Simulation summary

When Tl2Hg4Zn3Sn3O16 in P2 is calculated with an estimate of the branch point (r2SCAN), the E_CNL − E_V is 2.08 eV.